First-principles data

Calculations on Ca2Fe3LaO8 (R-3m) with r2SCAN+U yield an E_f of -2.39 eV/atom.
With GGA-PBEsol, we obtain for AlAsBN (R3m) a lowest zone-centre optic mode frequency (negative when imaginary) of 151.7 cm^-1.
With r²SCAN, we obtain for orthorhombic LaFeO3 (Pnma) a site magnetic moment (max.) of 3.80 μ_B, a magnetization of 0.00 T and a FM stabilisation energy against the most favourable competing order of -311 meV per magnetic atom. Measurements on it find an ordered moment of 4.6 μB (for Fe) and a saturation magnetisation of 0.00829 T (orthoferrite (perovskite), 298 K, weak net moment of canted antiferromagnet).
With r²SCAN, we obtain for B2BiNaO6 (Pa-3) a density of 5.07 g cm⁻³, an E_compound − E_competing phases of 138 meV per atom and an energy of cohesion of 5.12 eV/atom.